Calculated properties

Cu₅AgP (P4/mmm, no. 123)
functional: r2SCAN meta-GGA
shear modulus: 33.8 GPa
Young's modulus: 93.5 GPa
Poisson ratio: 0.38
density: 8.21 g/cm³
hydrostatic bulk modulus: 135 GPa
universal anisotropy index: 0.22

ordered Mg₀.₂₅Cd₀.₅Hg₀.₂₅S (Pm, no. 6), +1.2% [001] uniaxial strain
functional: DFT (PBEsol)
remark: doubtful
mean electronic relative permittivity: 6.271
long-wavelength refractive index (mean over directions): 2.504

C₁₂H₁₄CuN₄O₅ (C2, no. 5)
functional: r²SCAN+rVV10 and HSE06
electronic permittivity: 2.81
ionic permittivity: 1.11
refractive index: 1.68
birefringence: 0.201
reflectance below the gap: 0.064
electronic polarisability: 29.5 Å³ per formula unit

C₁₅H₁₀N₂OS (P1̄, no. 2)
functional: r²SCAN+rVV10
field gradient Vzz (O): 17.1 ×10²¹ V/m²
field gradient's asymmetry (O): 0.71
quadrupole coupling size (O): 10.6 MHz
highest NQR line (O): 2.95 MHz
field gradient Vzz (S): -22.0 ×10²¹ V/m²
field gradient's asymmetry (S): 0.84

RbLiSeCl₆ (P312, no. 149)
functional: r²SCAN+rVV10
energy above hull: 68 meV/atom
cohesive energy: 2.70 eV/atom
density: 2.48 g/cm³

BaSnSb2O8 (P-3m1)
functional: SevenNet-0 (machine-learned potential)
lowest optical phonon at the zone centre (negative if imaginary): -102.1 cm⁻¹

BaPt₃In₂ (P6/mmm, no. 191)
functional: r2SCAN meta-GGA
absorption of a small sphere in water (400 to 700 nm): 29 μm²/μm³
absorption of a small sphere in water (700 to 1350 nm): 3.8 μm²/μm³

Sc₄In (I4/m, no. 87)
functional: r2SCAN meta-GGA
volume: 23.7 Å³/atom

I-42m Cu2ZnSiTe4(110) on Fd-3m La2Hf2O7(110)
functional: r²SCAN+rVV10
work of separation: 0.33 J/m²
shortest distance across: 1.82 Å
interface dipole: 1.31 eV

HfPdCu₂ (Pmmn, no. 59)
functional: r2SCAN meta-GGA
interband ε2 (0.5 eV): 63
interband ε2 (0.75 eV): 35
interband ε2 (1 eV): 26
interband ε2 (1.25 eV): 17
interband ε2 (1.5 eV): 14
interband ε2 (2 eV): 16

MgY₂ZrN₄ (I4̄2m, no. 121)
functional: HSE06 hybrid DFT
formation energy: -1.39 eV/atom

Ta₅Tc₄Os (P4/mmm, no. 123)
functional: r2SCAN meta-GGA
states at the Fermi level per eV per atom of its element (Ta 5d): 0.27
states at the Fermi level per eV per atom of its element (Tc 4d): 0.18
states at the Fermi level per eV per atom of its element (Os 5d): 0.30